compound & symmetry & method & result \\
\hline
rutile SnO2 & P42/mnm & rigid-ion Morse (force field) & cell volume 71.80 Å³; number of formula units Z 2 \\
Zr4Al & I4/m & HSE06 hybrid DFT & unit-cell volume (10 atoms) 217.1 Å³ \\
SrFe(AsO4)2 & C2/m & r2SCAN+U & conventional cell volume (Z = 2) 319.7 Å³ \\
NaCaAsO4 & I-4 & HSE06 hybrid DFT & volume of the conventional unit cell 249.2 Å³; number of atoms in the cell 14 \\